Computed values

Within HSE06, CdZn2S3 (R3m) is found to have a cell volume (hexagonal axes, Z = 3) of 391.2 Å³. MoNi (P-6m2, hexagonal) was studied in EAM (force field), where its unit cell volume (Z = 1) equals 28.53 Å³ and its volume per atom equals 14.26 Å³. AlGaN2 (R-3m, rhombohedral) was studied in PBEsol, where its volume of the conventional unit cell (hexagonal axes) equals 106.2 Å³, its number of formula units Z equals 3 and its volume per atom equals 8.851 Å³. C5FeS5 (C2/c) was studied in r²SCAN+rVV10, where its unit-cell volume (44 atoms) equals 988.1 Å³.